Simulation summary

Compound	Symmetry	System	Method	Remark	Result
Mg<sub>2</sub>SnSiAs<sub>4</sub>	I-4	Sb<sub>Sn</sub>	r2SCAN+rVV10 with HSE06 band edges	-	number of unpaired electrons (q = +1) 0.00; number of unpaired electrons (q = 0) 1; number of unpaired electrons (q = -1) 0.00
ordered InAs<sub>0.25</sub>P<sub>0.75</sub>	Amm2	O<sub>P</sub>, site 4d at 0 0.25 0.62	r2SCAN+rVV10 with HSE06 band edges	-	number of unpaired electrons (q = +1) 0.00; number of unpaired electrons (q = 0) 1
SrCa(CO3)2	Pmc21	interstitial Sr	r2SCAN with HSE06 band edges	further charges may be stable	number of unpaired electrons (q = +2) 0.00; number of unpaired electrons (q = +1) 1; number of unpaired electrons (q = 0) 0.00
sodalite-type tetracalcium trialuminate	-	N<sub>O</sub>, site 24g at 0.14 0.14 0.41	r2SCAN with HSE06 band edges	-	number of unpaired electrons (q = 0) 1; number of unpaired electrons (q = -1) 0.00
AgMgGaSe<sub>3</sub>	Cm	Mg<sub>Ga</sub>	r2SCAN+rVV10 with HSE06 band edges	further charges may be stable	number of unpaired electrons (q = 0) 1; number of unpaired electrons (q = -1) 0.00
Cd2BeO3	Cmc21	Li on Be's site	r2SCAN with HSE06 band edges	-	number of unpaired electrons (q = +1) 0.00; number of unpaired electrons (q = 0) 1; number of unpaired electrons (q = -1) 0.00
YPS	Pnma	As<sub>S</sub>, site 4c at 0.49 0.25 0.69	r2SCAN with HSE06 band edges	-	number of unpaired electrons (q = +1) 0.00; number of unpaired electrons (q = 0) 1; number of unpaired electrons (q = -1) 0.00
ordered Mg<sub>0.25</sub>Cd<sub>0.75</sub>O	Pmmm	vanadium incorporated on the Mg sublattice	r2SCAN with HSE06 band edges	further charges may be stable; Its formation energy is below zero at every Fermi level, so either the crystal takes up this defect in bulk, or a competing phase that would limit it isn't listed	number of unpaired electrons (q = +3) 0.00; number of unpaired electrons (q = +2) 1